{"compound": "AlCu", "space_group": "Pm-3m", "method": "r²SCAN", "unit-cell volume (Z = 1) [Å³]": 25.82, "volume per atom [Å³]": 12.91}
{"compound": "ZrSnSSe3", "space_group": "Pm", "method": "r2SCAN+D3(BJ)", "unit-cell volume [Å³]": 304.6, "number of formula units Z": 2}